First-principles data

r2SCAN run on V2WMo (F-43m) finished: convex hull distance ΔE_hull = 18 meV/atom, cohesive energy per atom = 5.83 eV/atom, D(EF) = 0.89 per eV per atom, bare linear specific-heat coefficient γb = 8.40 mJ/(mol K²), mass density = 10.95 g/cm^3, ΔEf with SOC = -0.086 eV/atom
r2SCAN run on orthorhombic Ir₂Rh₂Co (Immm) finished: convex hull distance ΔE_hull = 43 meV/atom, cohesive energy per atom = 5.96 eV/atom, D(EF) = 1.10 per eV per atom, bare linear specific-heat coefficient γb = 13.00 mJ/(mol K²), mass density = 16.07 g/cm^3, ΔEf with SOC = 0.004 eV/atom
r2SCAN run on hexagonal AlZr₅Sb₃ (P6₃/mcm) finished: convex hull distance ΔE_hull = 0.0 meV/atom, cohesive energy per atom = 5.21 eV/atom, D(EF) = 0.46 per eV per atom, bare linear specific-heat coefficient γb = 9.81 mJ/(mol K²), mass density = 7.37 g/cm^3, ΔEf with SOC = -0.801 eV/atom
r2SCAN run on Ba2PdAg3In4 (P-4m2) finished: convex hull distance ΔE_hull = 42 meV/atom, cohesive energy per atom = 3.07 eV/atom, D(EF) = 0.57 per eV per atom, bare linear specific-heat coefficient γb = 13.5 mJ/(mol K²), mass density = 7.28 g/cm^3
r2SCAN run on Ca3Al3SbSi2O14 (P321) finished: S_vib at 50 K = 21 J/(mol K), S_vib at 100 K = 87 J/(mol K), S_vib at 200 K = 242 J/(mol K), S_vib at 298 K = 380 J/(mol K), S_vib at 600 K = 699 J/(mol K), S_vib at 1000 K = 971 J/(mol K)
r2SCAN+U run on monoclinic Fe₃TeO₈ (P2) finished: S_vib at 50 K = 6 J/(mol K), S_vib at 100 K = 35 J/(mol K), S_vib at 200 K = 118 J/(mol K), S_vib at 298 K = 197 J/(mol K), S_vib at 600 K = 374 J/(mol K), S_vib at 1000 K = 520 J/(mol K)
r2SCAN, harmonic run on tetragonal Ga₈Cu₄Dy (I4/mmm) finished: high-to-low edge ratio of the lowest-lying vibrational band gap at the r2SCAN level (1 if no gap opens) = 1, zero-point energy (r2SCAN) = 24.3 meV/atom, r2SCAN vibrational entropy at 298 K = 506 J/(mol K)
harmonic phonons in HSE06 (as a correction to r2SCAN's, with PBEsol+U's Born charges) run on monoclinic TiMnCa₂O₆ (P2₁/c) finished: vibrational contribution to the entropy at T = 298 K at the HSE06 level = 175 J/(mol K), isochoric phonon heat capacity at 298 K (harmonic, HSE06 hybrid functional) = 191 J/(mol K), first phononic band gap edge ratio ω_top/ω_bottom from HSE06 (1 when there is no gap) = 1.25, HSE06 highest zone-center phonon frequency without the non-analytical correction = 828 cm⁻¹, largest imaginary phonon frequency (HSE06, given as negative, 0 if none) = 0 cm⁻¹, HSE06 frequency of the softest zone-centre optic mode (negative when imaginary) = 141 cm⁻¹